Simulation summary

Compound, Space group, Case, Functional, Longest distance from Si to its first shell of neighbours [Å], Mean transverse strain [%]
Pt4TiZr2Si4, "Immm, no. 71", uniaxially strained by -1.2% along [010], r2SCAN, 3.008, 0.355